Calculated properties

We ran r2SCAN on tetragonal MgCuCsS2 in I-4m2 and found that its static dielectric constant is 8.9.
We ran r2SCAN on tetragonal GaNaS2 in I4/mcm and found that its static dielectric constant is 12.0.